Crystal, Symmetry, Functional, Result
Sn2Al3CoY3, "P-62m, no. 189", DFT-r2SCAN, plasma frequency 2.88 eV; rms Fermi velocity 4.85 ×10⁵ m/s; resistivity times mean free path 30.2 ×10⁻¹⁶ Ω m²; lowest plasma frequency 2.84 eV; highest plasma frequency 2.90 eV; resistivity times mean free path along best axis 29.4 ×10⁻¹⁶ Ω m²
L12 AuAg3, "Pm-3m, no. 221", DFT-r2SCAN, plasma frequency 8.52 eV; rms Fermi velocity 13.9 ×10⁵ m/s; resistivity times mean free path 9.85 ×10⁻¹⁶ Ω m²
GaNbMn2, "P4/mmm, no. 123", DFT-r2SCAN, plasma frequency 4.25 eV; rms Fermi velocity 4.13 ×10⁵ m/s; resistivity times mean free path 11.8 ×10⁻¹⁶ Ω m²; lowest plasma frequency 3.71 eV; highest plasma frequency 5.17 eV; resistivity times mean free path along best axis 8.64 ×10⁻¹⁶ Ω m²
Cu4AgAu, F-43m, DFT-r2SCAN, plasma frequency 6.86 eV; rms Fermi velocity 8.97 ×10⁵ m/s; resistivity times mean free path 9.65 ×10⁻¹⁶ Ω m²
NbScSi2, "P2/c, no. 13", DFT-r2SCAN, plasma frequency 2.40 eV; rms Fermi velocity 3.09 ×10⁵ m/s; resistivity times mean free path 30.1 ×10⁻¹⁶ Ω m²; lowest plasma frequency 2.15 eV; highest plasma frequency 2.74 eV; resistivity times mean free path along best axis 28.8 ×10⁻¹⁶ Ω m²
cubic Laves phase Al2Gd, -, DFT-r2SCAN, plasma frequency 3.74 eV; rms Fermi velocity 5.70 ×10⁵ m/s; resistivity times mean free path 20.9 ×10⁻¹⁶ Ω m²; spin polarisation of current -37 %
BaCuAgSb2, I-4m2, r²SCAN+rVV10, plasma frequency 2.58 eV; rms Fermi velocity 4.70 ×10⁵ m/s; resistivity times mean free path 38.7 ×10⁻¹⁶ Ω m²; lowest plasma frequency 2.57 eV; highest plasma frequency 2.59 eV; resistivity times mean free path along best axis 35.4 ×10⁻¹⁶ Ω m²
ScZnTe, "R-3m, no. 166", r²SCAN+rVV10, plasma frequency 1.90 eV; rms Fermi velocity 3.59 ×10⁵ m/s; resistivity times mean free path 57.0 ×10⁻¹⁶ Ω m²; lowest plasma frequency 0.42 eV; highest plasma frequency 2.30 eV; resistivity times mean free path along best axis 39.4 ×10⁻¹⁶ Ω m²
CuPtTi2, "I4/mmm, no. 139", DFT-r2SCAN, plasma frequency 5.12 eV; rms Fermi velocity 4.11 ×10⁵ m/s; resistivity times mean free path 8.19 ×10⁻¹⁶ Ω m²; lowest plasma frequency 5.09 eV; highest plasma frequency 5.19 eV; resistivity times mean free path along best axis 7.81 ×10⁻¹⁶ Ω m²
In2AgTi, "P4/mmm, no. 123", DFT-r2SCAN, plasma frequency 3.25 eV; rms Fermi velocity 4.87 ×10⁵ m/s; resistivity times mean free path 24.4 ×10⁻¹⁶ Ω m²; lowest plasma frequency 2.90 eV; highest plasma frequency 3.86 eV; resistivity times mean free path along best axis 18.0 ×10⁻¹⁶ Ω m²
Bi4Au5Cu, "I4, no. 79", DFT-r2SCAN, plasma frequency 5.33 eV; rms Fermi velocity 7.57 ×10⁵ m/s; resistivity times mean free path 13.9 ×10⁻¹⁶ Ω m²; lowest plasma frequency 4.89 eV; highest plasma frequency 6.10 eV; resistivity times mean free path along best axis 10.9 ×10⁻¹⁶ Ω m²
Pt2Rh2Co3, "C2/m, no. 12", DFT-r2SCAN, plasma frequency 4.70 eV; rms Fermi velocity 3.39 ×10⁵ m/s; resistivity times mean free path 9.07 ×10⁻¹⁶ Ω m²; lowest plasma frequency 4.40 eV; highest plasma frequency 4.88 eV; resistivity times mean free path along best axis 8.07 ×10⁻¹⁶ Ω m²
MgPd4P2, Cmmm, DFT-r2SCAN, plasma frequency 3.79 eV; rms Fermi velocity 4.98 ×10⁵ m/s; resistivity times mean free path 19.4 ×10⁻¹⁶ Ω m²; lowest plasma frequency 3.37 eV; highest plasma frequency 4.12 eV; resistivity times mean free path along best axis 15.7 ×10⁻¹⁶ Ω m²
Nb2Te, P4/nmm, r²SCAN+rVV10, plasma frequency 2.50 eV; rms Fermi velocity 2.60 ×10⁵ m/s; resistivity times mean free path 24.6 ×10⁻¹⁶ Ω m²; lowest plasma frequency 1.78 eV; highest plasma frequency 2.79 eV; resistivity times mean free path along best axis 21.6 ×10⁻¹⁶ Ω m²
Zn7Ni5Ca, "Imm2, no. 44", DFT-r2SCAN, plasma frequency 4.37 eV; rms Fermi velocity 5.11 ×10⁵ m/s; resistivity times mean free path 14.1 ×10⁻¹⁶ Ω m²; lowest plasma frequency 2.91 eV; highest plasma frequency 5.55 eV; resistivity times mean free path along best axis 9.16 ×10⁻¹⁶ Ω m²
CuNi8Co4, "C2/m, no. 12", DFT-r2SCAN, plasma frequency 5.84 eV; rms Fermi velocity 4.03 ×10⁵ m/s; resistivity times mean free path 9.58 ×10⁻¹⁶ Ω m²; lowest plasma frequency 5.70 eV; highest plasma frequency 5.99 eV; resistivity times mean free path along best axis 9.06 ×10⁻¹⁶ Ω m²
FeMnW, "Imma, no. 74", DFT-r2SCAN, plasma frequency 1.90 eV; rms Fermi velocity 1.41 ×10⁵ m/s; resistivity times mean free path 21.6 ×10⁻¹⁶ Ω m²; lowest plasma frequency 1.65 eV; highest plasma frequency 2.12 eV; resistivity times mean free path along best axis 18.7 ×10⁻¹⁶ Ω m²
AgSnTeS4, Imma, DFT-r2SCAN, plasma frequency 2.41 eV; rms Fermi velocity 3.99 ×10⁵ m/s; resistivity times mean free path 35.9 ×10⁻¹⁶ Ω m²; lowest plasma frequency 1.83 eV; highest plasma frequency 3.28 eV; resistivity times mean free path along best axis 19.6 ×10⁻¹⁶ Ω m²
L12 Ni3Mn, "Pm-3m, no. 221", DFT-r2SCAN, plasma frequency 5.90 eV; rms Fermi velocity 5.79 ×10⁵ m/s; resistivity times mean free path 9.53 ×10⁻¹⁶ Ω m²; spin polarisation of current 56 %
Sc2Mg3AgAu2, P-4m2, DFT-r2SCAN, plasma frequency 4.24 eV; rms Fermi velocity 5.12 ×10⁵ m/s; resistivity times mean free path 15.0 ×10⁻¹⁶ Ω m²; lowest plasma frequency 3.96 eV; highest plasma frequency 4.38 eV; resistivity times mean free path along best axis 14.3 ×10⁻¹⁶ Ω m²
Sn6CoYb3, "Cmcm, no. 63", DFT-r2SCAN, plasma frequency 2.08 eV; rms Fermi velocity 2.85 ×10⁵ m/s; resistivity times mean free path 34.6 ×10⁻¹⁶ Ω m²; lowest plasma frequency 1.97 eV; highest plasma frequency 2.23 eV; resistivity times mean free path along best axis 30.9 ×10⁻¹⁶ Ω m²
PtAgZn2, Fm-3m, DFT-r2SCAN, plasma frequency 8.59 eV; rms Fermi velocity 12.1 ×10⁵ m/s; resistivity times mean free path 8.25 ×10⁻¹⁶ Ω m²
YHf2Ga4, I4/mmm, DFT-r2SCAN, plasma frequency 4.14 eV; rms Fermi velocity 4.81 ×10⁵ m/s; resistivity times mean free path 14.4 ×10⁻¹⁶ Ω m²; lowest plasma frequency 3.62 eV; highest plasma frequency 5.03 eV; resistivity times mean free path along best axis 10.3 ×10⁻¹⁶ Ω m²
In3Ag2Ba, "C2/m, no. 12", DFT-r2SCAN, plasma frequency 3.72 eV; rms Fermi velocity 6.17 ×10⁵ m/s; resistivity times mean free path 23.1 ×10⁻¹⁶ Ω m²; lowest plasma frequency 2.30 eV; highest plasma frequency 4.79 eV; resistivity times mean free path along best axis 13.9 ×10⁻¹⁶ Ω m²
InAu6La2, "P-3m1, no. 164", DFT-r2SCAN, plasma frequency 4.32 eV; rms Fermi velocity 5.94 ×10⁵ m/s; resistivity times mean free path 17.6 ×10⁻¹⁶ Ω m²; lowest plasma frequency 3.93 eV; highest plasma frequency 4.50 eV; resistivity times mean free path along best axis 17.1 ×10⁻¹⁶ Ω m²
VCeOSe2, "C2/m, no. 12", DFT-r2SCAN, plasma frequency 0.75 eV; rms Fermi velocity 0.75 ×10⁵ m/s; resistivity times mean free path 75.2 ×10⁻¹⁶ Ω m²; lowest plasma frequency 0.50 eV; highest plasma frequency 0.87 eV; resistivity times mean free path along best axis 58.3 ×10⁻¹⁶ Ω m²
CuPd14Ti, "P4/mmm, no. 123", DFT-r2SCAN, plasma frequency 4.48 eV; rms Fermi velocity 3.51 ×10⁵ m/s; resistivity times mean free path 10.3 ×10⁻¹⁶ Ω m²; lowest plasma frequency 3.90 eV; highest plasma frequency 4.75 eV; resistivity times mean free path along best axis 9.51 ×10⁻¹⁶ Ω m²
SnNi2Mg6, "Immm, no. 71", DFT-r2SCAN, plasma frequency 3.74 eV; rms Fermi velocity 4.84 ×10⁵ m/s; resistivity times mean free path 18.6 ×10⁻¹⁶ Ω m²; lowest plasma frequency 3.51 eV; highest plasma frequency 3.97 eV; resistivity times mean free path along best axis 17.3 ×10⁻¹⁶ Ω m²
WC-type HfS, -, DFT-r2SCAN, plasma frequency 1.02 eV; rms Fermi velocity 3.44 ×10⁵ m/s; resistivity times mean free path 202 ×10⁻¹⁶ Ω m²; lowest plasma frequency 0.93 eV; highest plasma frequency 1.19 eV; resistivity times mean free path along best axis 180 ×10⁻¹⁶ Ω m²
Ga3Ni2La, "P6/mmm, no. 191", DFT-r2SCAN, plasma frequency 5.16 eV; rms Fermi velocity 5.54 ×10⁵ m/s; resistivity times mean free path 11.0 ×10⁻¹⁶ Ω m²; lowest plasma frequency 4.86 eV; highest plasma frequency 5.30 eV; resistivity times mean free path along best axis 10.3 ×10⁻¹⁶ Ω m²
InTiRu2, "P4/mmm, no. 123", DFT-r2SCAN, plasma frequency 4.29 eV; rms Fermi velocity 3.65 ×10⁵ m/s; resistivity times mean free path 12.1 ×10⁻¹⁶ Ω m²; lowest plasma frequency 2.69 eV; highest plasma frequency 4.90 eV; resistivity times mean free path along best axis 9.85 ×10⁻¹⁶ Ω m²
Ir2Si, "Fm-3m, no. 225", DFT-r2SCAN, plasma frequency 9.12 eV; rms Fermi velocity 7.74 ×10⁵ m/s; resistivity times mean free path 5.19 ×10⁻¹⁶ Ω m²